DFT results

Crystal & Symmetry & Case & Method & Harmonic heat capacity at 298 K by r2SCAN [J/(mol K)] \\
\hline
TaPdAu & Pnma & element: Au & r²SCAN, harmonic, at constant volume & 72.3 \\